trigonal ZnMgSSe (P3m1, #156), at 3 GPa / PBEsol / V/N 21.5 Å³/atom